Calculated properties

| formula | space group | method | result |
|---|---|---|---|
| VReBr6 | R3 | r²SCAN+U | density 5.06 g/cm³; energy above competing phases 20 meV/atom |
| hexagonal niobium technetium boride (NbTcB) | P-62m, hexagonal | r2SCAN | density 8.98 g/cm³; energy above competing phases -4 meV/atom; cohesive energy 6.93 eV/atom; states at Fermi level 0.29 per eV per atom |
| cubic vanadium manganese phosphide (VMn2P) | Fm-3m, cubic | r2SCAN | density 7.53 g/cm³; cohesive energy 3.98 eV/atom; states at Fermi level 0.21 per eV per atom |
| tetragonal strontium platinum silicide (SrPt2Si2) | I4/mmm, tetragonal | r2SCAN | density 9.55 g/cm³; cohesive energy 5.41 eV/atom; states at Fermi level 0.47 per eV per atom |